Formula & Space group & experiment & Method & Remark & ΔH_f [eV/atom] \\
\hline
Ca2AgGa2 & C2/m & - & r2SCAN meta-GGA & - & -0.5 \\
GeSb₃Se₆ & R3 & - & r2SCAN+rVV10 & - & -0.2 \\
SnReMo₂S₈ & Amm2 & - & optB88-vdW & doubtful: it includes the strain energy of another functional's geometry & -0.6 \\
Rh₆WV & P4/mmm & - & DFT (PBEsol) & - & -0.3 \\
Pt₃YO₆ & Cmmm & - & r2SCAN meta-GGA & - & -1.4 \\
Al5Rh3O12 & R3 & - & r2SCAN meta-GGA & - & -2.4 \\
anatase TiO₂ & - & formation enthalpy = -939.7 kJ/mol, or -3.246 eV/atom (anatase, 298 K) & r2SCAN meta-GGA & - & -3.3 \\
spinel MgY₂S₄ & - & - & r2SCAN meta-GGA & - & -2.2 \\